Calculated properties

Task: estimate the r2SCAN result for Mg2Zn5 (Ibam).
Answer: colour CIELAB (L*) 92, colour CIELAB (a*) -2, colour CIELAB (b*) 0.00 and colour CIELAB (C*) 2

Task: estimate the r2SCAN result for cubic InCuRhSc (F4̄3m).
Answer: colour CIELAB (L*) 70, colour CIELAB (a*) 9, colour CIELAB (b*) -4 and colour CIELAB (C*) 10

Q: What does r2SCAN give for Hf4Co2AsP (Pm)?
A: The colour CIELAB (L*) is 73, the colour CIELAB (a*) is 1, the colour CIELAB (b*) is 2 and the colour CIELAB (C*) is 2.

Task: estimate the r2SCAN result for Pt5Ge (C2/m).
Answer: colour CIELAB (L*) 85, colour CIELAB (a*) -1, colour CIELAB (b*) 6 and colour CIELAB (C*) 6

Task: estimate the r2SCAN result for TbSnGe (Cmcm).
Answer: colour CIELAB (L*) 76, colour CIELAB (a*) 2, colour CIELAB (b*) 3 and colour CIELAB (C*) 4

Q: What does r2SCAN give for Sc3CSe2 (Immm)?
A: The colour CIELAB (L*) is 64, the colour CIELAB (a*) is -1, the colour CIELAB (b*) is -1 and the colour CIELAB (C*) is 2.

Task: estimate the r2SCAN+rVV10 result for monoclinic PdAg₃Br₆Cl₂ (C2/m).
Answer: colour CIELAB (L*) 53, colour CIELAB (a*) 11, colour CIELAB (b*) 5 and colour CIELAB (C*) 12

Q: What does r2SCAN give for hexagonal InSrSi (P6₃/mmc)?
A: The colour CIELAB (L*) is 72, the colour CIELAB (a*) is 0.00, the colour CIELAB (b*) is 0.00 and the colour CIELAB (C*) is 0.00.

Task: estimate the r2SCAN result for orthorhombic ZnAg₃Ba₄ (Pmm2).
Answer: colour CIELAB (L*) 78, colour CIELAB (a*) 0.00, colour CIELAB (b*) 11 and colour CIELAB (C*) 11

Task: estimate the r2SCAN result for tetragonal Zr₂HfMg₂ (I4/mmm).
Answer: colour CIELAB (L*) 82, colour CIELAB (a*) 1, colour CIELAB (b*) 1 and colour CIELAB (C*) 1

Q: What does r2SCAN give for SnIrO4 (Cmmm)?
A: The colour CIELAB (L*) is 49, the colour CIELAB (a*) is -5, the colour CIELAB (b*) is -8 and the colour CIELAB (C*) is 9.

Q: What does r2SCAN give for tetragonal NiGe₄ (I4/mmm)?
A: The colour CIELAB (L*) is 86, the colour CIELAB (a*) is -2, the colour CIELAB (b*) is 5 and the colour CIELAB (C*) is 5.